NbTa$_3$CN$_3$ (P3m1) / DFT (PBEsol) / average volume per atom: 11 Å^3/atom
C$_{10}$H$_{16}$N$_4$O$_4$ (P2$_1$/c) / rVV10 / CBM effective mass: 4.94 m_e
MnWV4 (F-43m) / AM05 / net magnetic moment μ: 0.3 μ_B/atom
YMg$_2$Pd$_2$ (I4/mmm) / r2SCAN meta-GGA / main component V$_{zz}$ of the EFG tensor at Y: 5.52 ×10²¹ V/m² / η of the EFG at Y: 0.00 / main component V$_{zz}$ of the EFG tensor at Mg: -0.35 ×10²¹ V/m² / η of the EFG at Mg: 0.00 / magnitude of e²qQ/h at the Mg site: 1.70 MHz / highest zero-field quadrupole resonance frequency of the Mg nuclei: 0.509 MHz
V$_4$GaSiC$_2$ (P$\bar{6}$m2) / r2SCAN meta-GGA / B$_0$: 203 GPa
Ba$_5$B$_4$O$_{10}$F$_2$ (C2/c) / HSE06 hybrid DFT / calculated minimum direct band gap: 6.36 eV / calculated E$_g$^SOC: 6.34 eV
Cs6H2ClF3 (C2/m) / HSE06 hybrid DFT / calculated minimum direct band gap: 4.54 eV / calculated E$_g$^SOC: 4.46 eV
Mg2CoRhGa3 (Cm), 1 + 1 superlattice / r2SCAN meta-GGA / formation enthalpy: -0.4 eV/atom
alpha-BaZr(PO$_4$)$_2$ (C2/m) / r2SCAN+rVV10 / calculated bandgap: 5.0 eV
CaY$_8$ (I4/mmm) / r2SCAN meta-GGA / main component V$_{zz}$ of the EFG tensor at Ca: 0.80 ×10²¹ V/m² / η of the EFG at Ca: 0.38 / magnitude of e²qQ/h at the Ca site: 0.790 MHz / highest zero-field quadrupole resonance frequency of the Ca nuclei: 0.167 MHz
NbPdGe (P-62m), neutral H interstitial, 27-atom cell, from the pure elements / DFT (PBEsol) / formation energy E$_f$: 0.2 eV
1L-WSeS/1L-W$_{0.5}$Mo$_{0.5}$Se$_2$ / r2SCAN+rVV10 with HSE06 band edges (remark: this method failed a lab check: barrier for holes) / ΔE$_v$ (W0.5Mo0.5Se2 relative to WSeS): 0.451 eV
C$_{17}$H$_{13}$FO$_2$ (P$\bar{1}$) / r2SCAN+rVV10 / m$_e$* (11° from c*): 3.5 m_e / electron effective mass along a direction 15° from [110]: 6.8 m_e / electron effective mass along a direction 25° from [1$\bar{1}$0]: 16 m_e
La$_2$O$_3$ (R$\bar{3}$c) / r2SCAN+rVV10 / total energy with respect to the P$\bar{3}$m1 structure: 62.98 meV per atom
HfNiPdPt (Pmmm) / r2SCAN meta-GGA / single-crystal elastic constant C44: 131 GPa / single-crystal elastic constant C55: 107 GPa / single-crystal elastic constant C66: 119 GPa
Ti3Ni7P4 (C2/m) / r2SCAN meta-GGA / free-carrier plasma frequency: 2.07 eV / v$_F$,rms: 1.92 ×10⁵ m/s / interconnect figure of merit ρλ: 24.0 ×10⁻¹⁶ Ω m² / ω$_p$,min: 1.75 eV / largest intraband plasma frequency: 2.33 eV / ρλ product along the best axis: 19.1 ×10⁻¹⁶ Ω m²
CaY2PdO6 (P21/c) / r2SCAN shifted to the HSE06 gap / static index of refraction (electronic only): 2.18 / electronic part of the relative permittivity (ε$_{el}$): 4.74 / index of refraction n for 589 nm light: 2.26 / long-wavelength birefringence: 0.040 / birefringence at 589 nm: 0.038 / Abbe value: 19
amorphous Ta73Zr27 oxide / r2SCAN with HSE06's shift (remark: a learned potential made the glass) / calculated optical gap E$_{opt}$ from Tauc extrapolation: 4.71 eV / real part of the refractive index at 633 nm: 2.150
Pd2O2F3 (C2/c) / r2SCAN meta-GGA / arithmetic mean of the phonon frequencies: 332 cm⁻¹ / θ$_D$ (from mean phonon frequency): 637 K / largest frequency gap in the phonon band structure: 65 cm⁻¹ / zero-point vibrational energy: 61.7 meV per atom / isochoric specific heat capacity (298 K): 0.458 kJ/(kg K)
La2SiAs (Cmcm) / r2SCAN+rVV10 / free-carrier plasma frequency: 2.33 eV / v$_F$,rms: 3.59 ×10⁵ m/s / interconnect figure of merit ρλ: 33.8 ×10⁻¹⁶ Ω m² / ω$_p$,min: 1.71 eV / largest intraband plasma frequency: 2.98 eV / ρλ product along the best axis: 21.0 ×10⁻¹⁶ Ω m²
rhombohedral AgScO$_2$(01$\bar{1}$2) deposited on cubic ZnS(110) / r2SCAN+rVV10 / separation work: 0.60 J/m2 / shortest distance across the interface: 2.04 angstrom / interface dipole Δ: -0.94 eV
BaZnF$_4$ (Cmc2$_1$), S dopant on a F site (SF), position 4a, x/a = 0, y/b = 0.08, z/c = 0.55 / r2SCAN with HSE06 band edges (remark: further charges may be stable) / PL FWHM (300 K, electron capture, initial charge 0): 0.67 eV
CaSbO$_2$Cl (Cmcm) / r2SCAN meta-GGA / main component V$_{zz}$ of the EFG tensor at Ca: 1.54 ×10²¹ V/m² / η of the EFG at Ca: 0.17 / magnitude of e²qQ/h at the Ca site: 1.52 MHz / highest zero-field quadrupole resonance frequency of the Ca nuclei: 0.324 MHz / main component V$_{zz}$ of the EFG tensor at Sb: -30.2 ×10²¹ V/m² / η of the EFG at Sb: 0.17
Mg$_2$Si$_2$As$_3$P (C2) / r2SCAN meta-GGA / F$_{vib}$(50 K): 45 meV per atom / F$_{vib}$(100 K): 43 meV per atom / F$_{vib}$(200 K): 29 meV per atom / F$_{vib}$(298 K): 6 meV per atom / F$_{vib}$(600 K): -105 meV per atom / F$_{vib}$(1000 K): -311 meV per atom